First-principles data

compound	space group	case	method	volume [Å³/atom]
CrB-type ScSi	Cmcm	-	r2SCAN	18.1
MgYIr2Ge2	P-3m1	-	HSE06	17.4
Cu3Ge2Ir4	P-3m1, no. 164	-	r2SCAN	13.3
AgCo2Ru	P3m1, no. 156	-	optB86b-vdW	13.1
S2Se2Te2Zr3	P-3m1, no. 164	-2% (0001) biaxial strain	rev-vdW-DF2	25.1
BLaNiRh2	P4/mmm, no. 123	-	HSE06	14.7
C16H32Co3N6O16S2	P-1, no. 2	-	r2SCAN+rVV10	8.3
Ga2AlN3	Cmc21	-	r2SCAN	11.0